First-principles data

| compound | theory | result |
|---|---|---|
| orthorhombic NiSi(111) deposited on trigonal HfS2(0001) | r²SCAN+rVV10 | closest atomic contact across the interface 2.15 Å; interfacial dipole energy -0.71 eV |
| P63/mmc InSe(0001) on Fd-3m Si(111) | r²SCAN+rVV10 | closest atomic contact across the interface 2.31 Å |